Calculated properties

- Zr3Ti2Ga3 (P63/mcm), dilute Mn solute: DFT-r2SCAN (remark: it replaces Ga; with a chemical potential of -1.44 eV for the replaced atom) heat of solution from its element 0.13 eV
- pyrochlore Mn2In2O7: r²SCAN + SOC spin magnetisation 0.61 T
- huntite-type yttrium ferroborate (R32, No. 155): r²SCAN+U net magnetic moment 0.00 μB/atom
- CuInHfS4 (Imma, No. 74), hafnium vacancy: r²SCAN with HSE06 band edges (remark: further charges may be stable) transition level above valence band (+2/+1) 0.33 eV, transition level below conduction band (+2/+1) 0.97 eV, transition level above valence band (+1/0) 0.43 eV, transition level below conduction band (+1/0) 0.87 eV, transition level above valence band (0/-2) 0.83 eV, transition level below conduction band (0/-2) 0.47 eV
- BaRh3P2 (C2/m, No. 12): DFT-r2SCAN interband ε2 (0.5 eV) 58, interband ε2 (0.75 eV) 40, interband ε2 (1 eV) 30, interband ε2 (1.25 eV) 22, interband ε2 (1.5 eV) 23, interband ε2 (2 eV) 17
- BaCuSi2P3 (P2_1/m, No. 11), absolute temperature 600 K: DFT-r2SCAN cubic forces at classical thermal displacements percent of harmonic 27, four phonon percent of heat carrying phonons scattering 25, tunnelling percent of conductivity 17
- bilayer with WS2 on top of PbI2: r²SCAN+rVV10 binding energy 11.86 meV/Å², spacing 3.595 Å, interface dipole 0.055 eV
- PbGe4O9 (C2): DFT-r2SCAN theoretical band gap 4.33 eV
- tetragonal strontium zirconium trioxide, aluminum-for-zirconium substitution: r²SCAN with HSE06 band edges (remark: The perfect crystal gains by a distortion that a defect or a carrier set off in another calculation, so it is probably unstable at 0 K, and these numbers are for the undistorted form) zero phonon line (electron capture at charge 0) 4.02 eV, relaxation energy (electron capture at charge 0) 1.22 eV, mean phonon energy (electron capture at charge 0) 55 meV, lower bound on the Huang Rhys factor (electron capture at charge 0) 22.2, classical barrier to nonradiative capture (electron capture at charge 0) 1.60 eV, emission peak if radiative (electron capture at charge 0) 2.80 eV
- Li2CdSiTe3Se (Cm, No. 8): HSE06+D3 net magnetic moment 0.00 μB/atom
- ScRu2Sb (Fm-3m, No. 225): DFT-r2SCAN states at the Fermi level 0.041 per eV per atom
- In5GaAlP7 (R3m, No. 160), (0001) biaxial strain, ε = +2.4%: DFT-PBEsol hole mass (harmonic mean over directions) 0.400 m_e, energy relative to the unstrained cell 12.00 meV/atom, mean in-plane stress, positive in tension 3.276 GPa
- Li4CrSbPo2O12 (P1, No. 1): DFT-r2SCAN electron mass (at 2° from [110]) 3.7 m_e, electron mass (at 14° from [1−10]) 6.7 m_e, electron mass (at 14° from the normal to the ab plane) 21 m_e
- ZrIrSn (P-62c): PET-OMat (a learned potential that was trained on PBE), at its own relaxed structure and not DFT's formation energy -0.75 eV/atom
- beta-Ga2O3 (C2/m), Sn on Ga's site next to Ti on Ga's site: DFT-HSE06 net spin moment (charge +2) 0 μB, net spin moment (charge +1) 1 μB
- FeWP2 (P-6m2, No. 187): DFT-HSE06 theoretical band gap 0.00 eV
- Y3Mg3CuZn2 (P-62m): DFT-r2SCAN permittivity at 633 nm (ε1) -15, permittivity at 633 nm (ε2) 18
- RbCuC2 (P4_2/mmc, No. 131): DFT-r2SCAN energy above hull 264 meV/atom, cohesive energy 4.74 eV/atom, density 2.88 g/cm³
- Hf3NbS8 (R-3m, No. 166): r²SCAN+rVV10 theoretical layer band gap 0.00 eV, theoretical layer gap of one spin 1.20 eV
- ScIrSn (P-62m, No. 189): DFT-r2SCAN field gradient Vzz (Sc) 1.90 ×10²¹ V/m², field gradient's asymmetry (Sc) 0.62, quadrupole coupling size (Sc) 10.1 MHz, highest NQR line (Sc) 2.07 MHz, field gradient Vzz (Sn) 13.2 ×10²¹ V/m², field gradient's asymmetry (Sn) 0.25
- InGaTe3 (Cc), holes: HSE06 + SOC highest power factor over relaxation time (300 K) 4.4 ×10¹⁰ W/(m K² s), highest power factor over relaxation time (600 K) 14 ×10¹⁰ W/(m K² s), highest power factor over relaxation time (900 K) 25 ×10¹⁰ W/(m K² s)
- LiCo2GaO4 (I-42m, No. 121): mBJ (remark: not the ground state) net magnetic moment 0.75 μB/atom
- GaSe(0001) (P6_3/mmc) on hexagonal ZnO(0001)A: r²SCAN+rVV10 with HSE06 band edges valence offset (film less substrate) 2.04 eV, conduction offset (film less substrate) 1.32 eV
- tetragonal lead(II) titanate (P4mm, No. 99), bismuth-for-lead substitution, at the chemical potential limit most favorable to the defect: r²SCAN with HSE06 band edges (remark: further charges may be stable) formation energy with Fermi level in mid gap -0.25 eV